Simulation summary

At the DFT (r2SCAN) level, cubic TiAl3 (temp. 600 K) (remark: metallic, and in good metals electrons carry most of the heat; by r2SCAN, their part is 68 W/(m K) at 300 K; the lattice part leaves out scattering by electrons, so may be too high) shows a phonon thermal conductivity of 13 W/m-K, a monoisotopic lattice thermal conductivity of 13 W/m-K, a lattice thermal conductivity at a crystallite size of 100 nm of 11 W/m-K, a lattice thermal diffusivity of 4.9 mm²/s, a constant-volume heat capacity of 2.59 MJ/(m³ K) and a heat-capacity-weighted mean anharmonic linewidth relative to frequency (%) of 0.92.
According to hybrid DFT (HSE06), orthorhombic Lu3YS6 (space group Fdd2) has a calculated direct band gap of 2.67 eV and a calculated E_gap with SO coupling of 2.55 eV.
According to r2SCAN + SOC, orthorhombic CaYCuS3 (space group Pnma) has a spin-orbit-induced spin splitting in the valence band of 0.00 meV, a spin-splitting coefficient αVB of 0.00 eV Å, a conduction-band spin splitting of 0.00 meV and a linear spin-splitting coefficient of the conduction band of 0.00 eV Å.
At the r2SCAN+rVV10 level, GaAlCl4 (space group Pnna) shows an average on-site force constant of Ga of 17 N/m, an average on-site force constant of Al of 257 N/m and an average on-site force constant of Cl of 87 N/m.
At the DFT (r2SCAN) level, YGaTeO6 (space group P-31c) shows a me* in the ab plane of 0.47 m₀ and an effective electron mass in the c direction of 0.58 m₀.
At the hybrid DFT (HSE06) level, the (Sn_Ga + S_N) complex in wurtzite GaN (space group P63mc) shows a (+2/+1) defect level above the top of the valence band of 3.04 eV and a (+2/+1) defect level below the bottom of the conduction band of 0.15 eV.
According to DFT (r2SCAN), Sc3Fe (space group Cmcm) has a Vzz(Fe) of -1.17 ×10²¹ V/m² and a (Vxx − Vyy)/Vzz at the Fe site of 0.43.
According to HSEsol, rhombohedral RbPt2S3 (space group R-3m) has a magnetization M of 0.00 μ_B/atom.
At the r2SCAN + SOC level, p-type carriers in tetragonal TlSn2Br5 (space group I4/mcm) shows a Seebeck coefficient at 900 K and a carrier concentration of 1e+18 cm⁻³ of 775 μV K⁻¹, a Seebeck coefficient at 900 K and a carrier concentration of 1e+19 cm⁻³ of 577 μV K⁻¹, a Seebeck coefficient at 900 K and a carrier concentration of 1e+20 cm⁻³ of 379 μV K⁻¹ and a Seebeck coefficient at 900 K and a carrier concentration of 1e+21 cm⁻³ of 182 μV K⁻¹.
At the a dielectric-dependent hybrid + SOC level, β-Ga2O3/β-Al0.5In0.5GaO3 on β-Ga2O3(001) (remark: this method failed a lab check: barrier for holes) shows a valence band offset Ev(first layer) − Ev(second layer) of -0.166 eV.
According to r2SCAN+rVV10 with HSE06 band edges, ZnSb2O6(101) contacted by Hf(10-10) (remark: this method failed a lab check: a barrier's change between two metals on one substrate) has a barrier height ΦBn of -0.390 eV and a barrier height ΦBp of 3.20 eV.
At the HSE06 + SOC level, p-type carriers in monoclinic Ca3B2S6 (space group C2/c) shows a max. power factor/τ (T = 600 K) of 28 ×10¹⁰ W/(m K² s) and a max. power factor/τ (T = 900 K) of 38 ×10¹⁰ W/(m K² s).